Calculated properties

With r²SCAN+rVV10, we obtain for monoclinic C$_{12}$H$_{16}$Cl$_{3}$N$_{8}$Ru (space group C2/c) a cell volume (160 atoms) of 1701 Å³ and a volume per atom of 10.63 Å³.
With MS2, we obtain for L11 PtPd (space group R-3m) a conventional cell volume (hexagonal axes) of 88.08 Å³ and a number of formula units Z of 3.
With PET-OMAD-S (machine-learned potential), we obtain for rhombohedral B$_{2}$GaLuO$_{6}$ (space group R$\bar{3}$) a conventional cell volume (hexagonal axes, 30 atoms) of 300.4 Å³ and a volume per atom of 10.01 Å³.
Calculations on CuGa2Te4 (space group P-42m) with rMS-RPBEl yield a volume of the unit cell of 209.7 Å³ and a number of atoms in the cell of 7.
With MACE-MPA-0 (machine-learned potential), we obtain for orthorhombic O$_{2}$Pb (space group Pnnm) a volume of the conventional unit cell of 89.20 Å³, a number of atoms in the cell of 6 and a volume per atom of 14.87 Å³.
With PBEsol, we obtain for NbMnC (space group Pnc2) a unit-cell volume (12 atoms) of 139.2 Å³.
Calculations on monoclinic SnTi$_{2}$ (space group P2$_{1}$/m) with r2SCAN yield a volume of the conventional unit cell (Z = 2) of 115.9 Å³ and a volume per atom of 19.31 Å³.
Calculations on tetragonal GeS$_{4}$Sb$_{2}$ (space group I$\bar{4}$m2) with r2SCAN yield a cell volume V (Z = 2) of 322.8 Å³.
With PBEsol, we obtain for MgLu2GeO6 (space group R3) a volume of the unit cell (hexagonal axes, Z = 3) of 333.0 Å³ and a volume per atom of 11.10 Å³.
Calculations on cubic ClRhS (space group F$\bar{4}$3m) with r²SCAN+rVV10 yield a cell volume V of 984.5 Å³, a number of atoms in the cell of 48 and a volume per atom of 20.51 Å³.
With r2SCAN, we obtain for orthorhombic B$_{4}$Na$_{2}$PdRh$_{3}$ (space group C222) a unit cell volume of 563.6 Å³ and a number of atoms in the cell of 40.
With r2SCAN, we obtain for GaAl3P4 (space group Amm2) a cell volume V of 327.0 Å³ and a number of formula units Z of 2.